SCAN predicts that Tl-2212 (Cu2CaBa2Tl2O8) has a μ_spin(Cu) of 0.52 Bohr magnetons.